Calculated properties

rock-salt columbium carbide [Fm-3m] by PBE -> volume of the unit cell 90.23 Å³, number of formula units Z 4, volume per atom 11.28 Å³
hexagonal MnNiGe [P63/mmc] by PBE -> volume of the unit cell 76.05 Å³, number of atoms in the cell 6
HfZrMoIr [F-43m] by PET-OMat-S (machine-learned potential) -> volume of the unit cell 285.2 Å³, number of atoms in the cell 16
Fe3C4H6S3 [C2/m] by PBEsol -> volume of the unit cell (64 atoms) 798.1 Å³, volume per atom 12.47 Å³
LaPdSi [I41md] by r²SCAN -> volume of the unit cell (Z = 4) 269.0 Å³
Ni3RhAl8 [Pm-3m] by mBEEF -> volume of the unit cell 182.0 Å³, number of atoms in the cell 12
Cs4SrCaMg2Bi4 [Ama2] by r²SCAN -> volume of the unit cell (48 atoms) 2080 Å³
SrAuSi3 [Fmm2] by optPBE-vdW -> volume of the unit cell 401.2 Å³, number of formula units Z 4
LiIn2SbO6 [Pmn21] by r2SCAN+rVV10 -> volume of the unit cell 242.0 Å³, number of atoms in the cell 20
L12 Ni3Fe by EAM (force field) -> volume of the unit cell (Z = 1) 44.40 Å³
Al4AsP2Sb [Pmm2] by PBE -> volume of the unit cell 188.9 Å³, number of formula units Z 1
LiAuH2 [R-3m] by HSE06 -> volume of the unit cell (hexagonal axes) 129.8 Å³, number of formula units Z 3
disilyl telluride [Pnn2] by r2SCAN+rVV10 -> volume of the unit cell (Z = 2) 292.7 Å³
Bi2TiAlO6 [P4/mmm] by SevenNet-l3i5 (machine-learned potential) -> volume of the unit cell (10 atoms) 116.6 Å³
VRe [Pm-3m] by PET-OMAD-S (machine-learned potential) -> volume of the unit cell (2 atoms) 27.11 Å³
C10H6S2 [P-1] by r2SCAN+D3(BJ) -> volume of the unit cell 399.4 Å³, number of atoms in the cell 36
FePtInO5 [Cm] by r2SCAN+U -> volume of the unit cell 1431 Å³, number of atoms in the cell 128, volume per atom 11.18 Å³
Ru2Si [Fm-3m] by r²SCAN -> volume of the unit cell (12 atoms) 174.8 Å³
Cd4BeS5 [I-4m2] by r²SCAN -> volume of the unit cell 458.4 Å³, number of formula units Z 2
MnCoV4O8 [I-4] by PBE+U -> volume of the unit cell (28 atoms) 320.0 Å³
Y6Cu2C [P21/c] by r²SCAN -> volume of the unit cell 443.9 Å³, number of atoms in the cell 18, volume per atom 24.66 Å³
MgGe2B12 [C2/m] by r2SCAN+rVV10 -> volume of the unit cell (Z = 4) 576.0 Å³, volume per atom 9.600 Å³
CrMn3Ge [Cm] by r²SCAN -> volume of the unit cell 143.1 Å³, number of atoms in the cell 10, volume per atom 14.31 Å³
Ti5Al2C3 [R-3m] by MACE-MPA-0 (machine-learned potential) -> volume of the unit cell (hexagonal axes, 30 atoms) 394.9 Å³
NaCl-type americium monoantimonide by r2SCAN+rVV10 -> volume of the unit cell 255.0 Å³, number of formula units Z 4, volume per atom 31.87 Å³
La3Th5P8 [R-3m] by r²SCAN -> volume of the unit cell (hexagonal axes) 1256 Å³, number of atoms in the cell 48
Sb2O2(SO3) [Aem2] by r2SCAN+rVV10 -> volume of the unit cell (64 atoms) 940.2 Å³, volume per atom 14.69 Å³
TaIr3Sn5 [P3m1] by r²SCAN -> volume of the unit cell (Z = 1) 188.5 Å³, volume per atom 20.94 Å³
BaMgCu [P4/nmm] by r²SCAN -> volume of the unit cell (Z = 2) 182.1 Å³
AgGeSbSe3 [P21/c] by r²SCAN -> volume of the unit cell (Z = 4) 631.2 Å³
silicon(IV) oxide [Cc] by mBEEF -> volume of the unit cell (Z = 8) 365.8 Å³
K2Pt3Au [Cmcm] by r²SCAN -> volume of the unit cell 487.0 Å³, number of atoms in the cell 24